Within LDA, SiC (space group P-6m2) is found to have a volume of the unit cell (4 atoms) of 42.52 Å³.